Simulation summary

compound	symmetry	functional	result
scandium iron ruthenium carbide (ScFeRu$_{2}$C)	P4/mmm	r2SCAN + spin-orbit coupling	orbital moments (spins along a, Fe) 0.032 μB
iron nickel copper germanide (FeNiCuGe$_{2}$)	Pmma	r2SCAN + spin-orbit coupling	orbital moments (spins along c, Ni) 0.010 μB